Within r2SCAN, rhombohedral Ni$_6$Au$_2$NS (R-3m, rhombohedral) is found to have a reflection dip wavelength λ$_{dip}$ of 470 nm and a reflectivity at the dip wavelength of 39 %.

La1 Mg4 Sc1 (F4̄3m, #216) was studied in r2SCAN, where its reflection dip wavelength λ$_{dip}$ equals 670 nm and its reflectivity at the dip wavelength equals 57 %.